Calculated properties

crystal; space group; method; remark; result
Y3InN2; P63/mmc; r²SCAN+rVV10; -; "cell volume V (12 atoms) 225.4 Å³; volume per atom 18.78 Å³"
Ta₂NbTiN₄; #156; GGA-PBEsol; -; cell volume V (16 atoms) 162.7 Å³
MgSr₂Zn; #225; HISS; -; "cell volume V 546.9 Å³; number of formula units Z 4"
Ba2Au2SnAs; P-6m2; GGA-PBEsol; -; "cell volume V (6 atoms) 172.5 Å³; volume per atom 28.75 Å³"
TiPt2In; P4/mmm; DFT-LDA; doubtful: it relaxed to a cell whose proportions differ from the given one's by over 8%; cell volume V (4 atoms) 65.53 Å³
Zr₃GeO₈; #215; SevenNet-l3i5 (machine-learned potential); -; cell volume V (12 atoms) 134.6 Å³
CrB-type LaGa; -; r²SCAN; -; "cell volume V 224.4 Å³; number of formula units Z 4; volume per atom 28.04 Å³"
RbAuSeO₄; #11; r²SCAN+rVV10; -; "cell volume V 247.8 Å³; number of formula units Z 2"
Sc₂Ni₃Al₄Si₆; #139; r²SCAN; -; "cell volume V 447.6 Å³; number of formula units Z 2"
K2Hg3Si2S8; C2; r²SCAN+D3(BJ); -; "cell volume V (30 atoms) 747.6 Å³; volume per atom 24.92 Å³"
Y₃RuO₆; #148; r²SCAN; -; cell volume V (hexagonal axes, 60 atoms) 782.4 Å³
Hf₂ScN; #160; r²SCAN; -; "cell volume V (hexagonal axes) 211.3 Å³; number of formula units Z 3"
RuRh₂In₃; #123; HISS; -; cell volume V (6 atoms) 96.44 Å³
K2NiF4-type dicalcium silicate; #139; r²SCAN; -; "cell volume V 148.0 Å³; number of atoms in the cell 14"
SrPdSi₃; #107; rev-vdW-DF2; -; "cell volume V (10 atoms) 186.6 Å³; volume per atom 18.66 Å³"
SiSbH; P3m1; SevenNet-0+D3(BJ) (machine-learned potential); -; "cell volume V 68.96 Å³; number of atoms in the cell 3"
AuGeSe; Pbcn; r²SCAN+D4; -; cell volume V (24 atoms) 557.0 Å³
hexagonal Ni2In; P63/mmc; GGA-PBEsol; -; cell volume V (6 atoms) 82.51 Å³
dihafnium silicide (Hf₂Si); #140; r²SCAN; -; "cell volume V 222.3 Å³; number of formula units Z 4; volume per atom 18.53 Å³"
ordered In₂Te₂.₅S₀.₅; #8; SevenNet-l3i5+D3(BJ) (machine-learned potential); -; "cell volume V 680.4 Å³; number of atoms in the cell 20"
MnFeO2(OH); Pnma; r²SCAN+U+rVV10; -; "cell volume V (Z = 4) 231.1 Å³; volume per atom 9.630 Å³"
Sc2AuGa2; P4/mbm; r²SCAN; -; "cell volume V (Z = 2) 185.0 Å³; volume per atom 18.50 Å³"
ordered Mg₀.₄Cd₀.₆O; #44; DFT-LDA; -; "cell volume V 280.2 Å³; number of atoms in the cell 20"
ZrTi₂O; #65; LAK; -; "cell volume V 123.5 Å³; number of formula units Z 2"
Li8Mn3Si4O15; Cm; r²SCAN+U; -; "cell volume V 634.8 Å³; number of formula units Z 2"
AgNbO3; P4mm; r²SCAN; -; "cell volume V (5 atoms) 62.73 Å³; volume per atom 12.55 Å³"
BaCaIrAgN; Imma; r²SCAN; -; "cell volume V (20 atoms) 447.9 Å³; volume per atom 22.39 Å³"
Zr₃Sn₃N₈; #166; BLYP; -; "cell volume V (hexagonal axes, Z = 3) 598.8 Å³; volume per atom 14.26 Å³"
AgAuS; #63; GGA-PBEsol; -; "cell volume V 238.4 Å³; number of formula units Z 4"
La₂Cu₂Ga; #71; r²SCAN; -; "cell volume V 219.6 Å³; number of atoms in the cell 10"
ScNi4Pt; Cmmm; r²SCAN; -; "cell volume V 161.0 Å³; number of formula units Z 2; volume per atom 13.42 Å³"
Sr₃Cd₂; #127; r²SCAN; -; "cell volume V 385.5 Å³; number of atoms in the cell 10"